Computed values

SevenNet-0 (machine-learned potential) predicts that Sn3SiO8 (space group Cmmm) has a unit cell volume of 272.5 Å³ and a number of formula units Z of 2.

DFT (r2SCAN) gives VMn2FeB (space group Cmcm) a cell volume V of 227.8 Å³ and a number of formula units Z of 4.

DFT (PBEsol) gives KNaNb2Se6 (space group Cmm2) a volume of the unit cell of 508.8 Å³ and a number of formula units Z of 2.

r²SCAN+D3(BJ)-ATM gives Mg3In2O6 (space group R3m) a conventional cell volume (hexagonal axes, 33 atoms) of 417.5 Å³.

PET-OMat-S (machine-learned potential) predicts that the Hf-Ti-Au-Zn compound Hf2Ti2AuZn (space group Cm, no. 8) has a conventional cell volume (12 atoms) of 221.7 Å³ and a volume per atom of 18.48 Å³.

DFT (r2SCAN) predicts that the Fe-Pd-Pt compound FePdPt (space group P3m1, no. 156) has a volume of the conventional unit cell (Z = 1) of 42.93 Å³.

SevenNet-l3i5 (machine-learned potential) gives Y4SiO8 (space group C2/m, no. 12) a volume of the conventional unit cell of 365.6 Å³ and a number of formula units Z of 2.

GFN1-xTB (tight binding) predicts that SnSi (space group Imm2) has a volume of the conventional unit cell of 229.1 Å³ and a number of atoms in the cell of 8.

hybrid DFT (HSE06) predicts that the Lu-Hf-Pd compound Lu3HfPd4 (space group Cm, no. 8) has a unit cell volume (16 atoms) of 327.8 Å³.

r²SCAN+rVV10 gives CsIn3S5 (cesium indium sulfide) (space group P2_1/c, no. 14) a unit-cell volume of 1087 Å³ and a number of formula units Z of 4.

DFT (r2SCAN) gives Cr2CSn (space group P6_3/mmc, no. 194) (remark: doubtful: the run may have ended in a false, metastable or unconverged electronic or spin state) a conventional cell volume of 104.2 Å³ and a number of atoms in the cell of 8.

DFT (PBEsol) predicts that Ir2BC3 (space group Fmm2, no. 42) has a conventional cell volume of 424.2 Å³ and a number of atoms in the cell of 48.

DFT (PBE) predicts that Ho4CrAs9 (holmium chromium arsenide) (space group C2/m, no. 12) has a cell volume V of 1176 Å³ and a number of atoms in the cell of 56.

DFT (PBEsol) predicts that orthorhombic silver sulfate (space group Fddd, no. 70) has a unit cell volume (56 atoms) of 759.1 Å³ and a volume per atom of 13.56 Å³.

PET-MAD-S 1.6+D3(BJ) (machine-learned potential) gives diphosphorus trisulfide (space group P2_1/m, no. 11) a unit cell volume of 200.9 Å³ and a number of formula units Z of 2.

DFT (PBEsol) predicts that YAl2N3 (yttrium aluminum nitride) (space group P-3m1, no. 164) has a unit cell volume (Z = 1) of 61.65 Å³ and a volume per atom of 10.27 Å³.